First-principles data

C4 Mo1 Si1 Ti2 (P3m1, #156)
functional: DFT (PBEsol)
heat of formation: 0.05 eV per atom

NbSnPtS6 (P3m1)
functional: DFT-LDA
remark: doubtful: it includes the strain energy of another functional's geometry
heat of formation: -0.71 eV per atom

Fe1 H4 Pu1 (Cmcm, #63)
functional: r2SCAN meta-GGA
heat of formation: -0.33 eV per atom

Al6 Ca1 Zn2 (P4/mmm, #123)
functional: r2SCAN meta-GGA
heat of formation: -0.14 eV per atom

K3 Np2 O9 Tl1 (P-3m1, #164)
functional: r2SCAN meta-GGA
heat of formation: -2.44 eV per atom

V2GaC MAX phase
functional: r2SCAN meta-GGA
heat of formation: -0.61 eV per atom

PbVF5 (I4/m)
functional: r²SCAN+U
heat of formation: -2.93 eV per atom

C3 Ga1 Nb4 (P6_3/mmc, #194)
functional: PET-OMAD-S (machine-learned potential)
heat of formation: -0.64 eV per atom

Cu1 Zn1 Zr2 (P4/mmm, #123)
functional: r2SCAN meta-GGA
heat of formation: -0.20 eV per atom

As1 Au1 F6 O2 S1 (P2_1/c, #14)
functional: r2SCAN meta-GGA
heat of formation: -1.65 eV per atom

Al1 Co1 Hf4 (I422, #97)
functional: DFT (PBEsol)
heat of formation: -0.22 eV per atom

Cl4 Fr2 Ge1 (I4/mmm, #139)
functional: PET-MAD-S 1.6 (machine-learned potential)
heat of formation: -1.72 eV per atom

Al2 As1 In2 N3 (Cm, #8)
functional: HSE06 hybrid DFT
heat of formation: -0.36 eV per atom

Rh3Zn4 (R-3)
functional: r2SCAN meta-GGA
heat of formation: -0.45 eV per atom

Co2 V2 Y1 (I4/mmm, #139)
functional: r2SCAN meta-GGA
heat of formation: -0.05 eV per atom

Hf1 Pd1 Zn1 Zr1 (P4mm, #99)
functional: DFT-LDA
remark: doubtful: it includes the strain energy of another functional's geometry
heat of formation: -0.43 eV per atom

Hf1 Ru1 Zn1 Zr1 (I4/mmm, #139)
functional: optB88-vdW
heat of formation: -0.47 eV per atom

TbMg4O(BO3)3 (Cm)
functional: r2SCAN meta-GGA
heat of formation: -3.00 eV per atom

Zr2Ti3Al (R-3m)
functional: DFT (PBEsol)
heat of formation: -0.10 eV per atom

CeCu4Al8 (I4/mmm)
functional: r2SCAN meta-GGA
heat of formation: -0.34 eV per atom

Co1 Cu2 (P-3m1, #164)
functional: BLYP
heat of formation: 0.10 eV per atom

La2 Mg1 O6 Si1 (I4/m, #87)
functional: r2SCAN meta-GGA
heat of formation: -3.50 eV per atom

Ga0.633Ru0.367As (F-43m, #216), random mixed crystal
functional: r2SCAN meta-GGA
heat of formation: -0.15 eV per atom

Rb4PbO4 (P-1)
functional: r2SCAN meta-GGA
heat of formation: -1.36 eV per atom